## L12 HfAl3(221) surface
r2SCAN results
surface energy σ: 1.4 J/m2

## Cr in Im-3m, cubic
revPBE+D3 results
K_0: 220 GPa
experimental value: bulk modulus 160.1 GPa (293 K)

## BaYSi4N7 in P63mc, hexagonal, at 300 K
r2SCAN results
κ_L,a: 10 W m-1 K-1
κ_lat (b axis): 10 W m-1 K-1
κ_L,c: 12 W m-1 K-1

## NbCoIrZn in F-43m
r2SCAN results
remark: metallic, and in good metals electrons carry most of the heat
B/G: 2.86
longitudinal sound velocity v_L: 5.16 km/s
transverse acoustic velocity: 2.52 km/s
mean sound velocity v_m: 2.83 km/s
Debye temp.: 348 K
minimum lattice thermal conductivity κ_min: 0.97 W m-1 K-1

## La3Ni2Ga in P21/c
r2SCAN results
La 5d PDOS per atom integrated over occupied states: 2.3
lanthanum 5d band centre (filled states only, Fermi level at zero): -1.74 eV
La 4f PDOS per atom integrated over occupied states: 0.2
lanthanum 4f band centre (filled states only, Fermi level at zero): -1.45 eV
Ni 3d PDOS per atom integrated over occupied states: 8.8
nickel 3d band centre (filled states only, Fermi level at zero): -2.06 eV

## WTi2 in P-1, triclinic
PBEsol results
D(E) averaged from about 0.2 eV below to about 0.2 eV above E_F: 1.312 states/eV per atom

## Rh6SnSb in Fm-3m, cubic
r2SCAN results
temperature coefficient of resistivity at 300 K: 0.36 % per K
volume resistivity at 77 K: 4.9 μΩ cm
8 nm wire resistivity at 300 K along the best of three axes: 49 μΩ cm
current-weighted MFP at 300 K: 5.0 nm
τ_Drude (300 K): 11 fs
electronic thermal conductivity κ_e at 300 K estimated using the Wiedemann-Franz law: 24 W m-1 K-1

## LaIrSi3 in I4mm
PBEsol results
frequency of the lowest Γ-point optical mode (negative values denote imaginary frequencies): 115.7 1/cm

## Sc2TaNbGe2 in P-4m2
MACE-MPA-0 (machine-learned potential) results
frequency of the lowest Γ-point optical mode (negative values denote imaginary frequencies): 106.9 1/cm

## In3GaAl2P6 in P3m1, trigonal
r2SCAN results
frequency of the lowest Γ-point optical mode (negative values denote imaginary frequencies): 40.18 1/cm
κ_l,avg (300 K): 30.33 W m-1 K-1
lattice thermal conductivity κ_⊥ (normal to c) at 300 K: 36.21 W m-1 K-1
mean phonon thermal conductivity κ_ph at 300 K, excluding phonon-isotope scattering: 30.57 W m-1 K-1

## Ba4AgAu2Bi in R-3m
r2SCAN results
lattice parameter along the a axis: 5.680 Å
unit-cell parameter c: 30.52 Å
crystallographic density D_x: 7.360 g/cm³
mean nearest-neighbour (NN) spacing: 3.429 Å

## cubic TiC(100) deposited on hexagonal GaN(10-10)
r2SCAN+rVV10 results
shortest interfacial contact distance: 1.55 Å
interfacial dipole shift: 0.19 eV

## ordered Hf0.25Zr0.75O2 in P-1, triclinic
r2SCAN results
Frohlich parameter (hole): 3.4
Fröhlich coupling constant α_e: 2.9

## Er2Rh3Si in R-3m
r2SCAN results
enthalpy of formation: -1.1 eV/atom

## SmAuSn in P63mc, hexagonal
r2SCAN results
remark: metallic, and in good metals electrons carry most of the heat
B/G: 1.83
longitudinal sound velocity v_L: 3.71 km/s
transverse acoustic velocity: 2.08 km/s
mean sound velocity v_m: 2.32 km/s
Debye temp.: 238 K
minimum lattice thermal conductivity κ_min: 0.52 W m-1 K-1

## ordered AgTe0.5S0.5 in Cmc21, orthorhombic
HSE06 results
frequency of the lowest Γ-point optical mode (negative values denote imaginary frequencies): 21.84 1/cm